{"compound": "ZnC2S2O6F6", "space_group": "R-3, rhombohedral", "method": "r2SCAN+U, scaled to measurement", "Mn²⁺ luminescence energy from r2SCAN+U [eV]": 1.97}
{"compound": "SiC0.695 glass (2.348 g/cc)", "method": "r2SCAN+rVV10", "remark": "a learned potential made the glass", "amorphous limit of thermal conductivity (Cahill–Pohl) at 300 K [W m⁻¹ K⁻¹]": 1.3, "high-temperature minimum thermal conductivity (Cahill model) [W m⁻¹ K⁻¹]": 1.7, "longitudinal sound velocity vl [km/s]": 8.40, "shear wave velocity [km/s]": 5.36}
{"compound": "Ag2NiGeSe4", "space_group": "I-4, tetragonal", "system": "spins alternating (110) planes", "method": "HISS", "remark": "doubtful", "total magnetic moment per atom [μ_B/atom]": 0.00}
{"compound": "BaCuScS3", "space_group": "Cmcm, orthorhombic", "system": "antisite copper on the barium sublattice, in the growth that favours it most", "method": "r2SCAN with HSE06 band edges", "ΔHf (EF = E_VBM + Eg/2) [eV]": 0.03}
{"compound": "Rb4Pr3BiS8", "space_group": "R-3m, rhombohedral", "method": "r2SCAN+rVV10", "basal-plane hole effective mass [m_0]": 1.2, "hole effective mass along c [m_0]": 12}
{"compound": "Y3IrNi2Al3(10-10) surface", "space_group": "P-62m, hexagonal", "system": "18.1 Å film", "method": "r2SCAN-L", "remark": "doubtful: it includes the strain energy of another functional's geometry", "E_surf [J/m2]": 1.48}
{"compound": "AlInGa2S4Se2", "space_group": "P1", "system": "+2.4% uniaxial strain along [010]", "method": "DD-RSH-CAM", "theoretical energy band gap [eV]": 2.10}
{"compound": "TaAs", "space_group": "I41md, tetragonal", "system": "+1% uniaxial strain along [100]", "method": "HSE06", "mean atomic volume [Å^3/atom]": 17.2}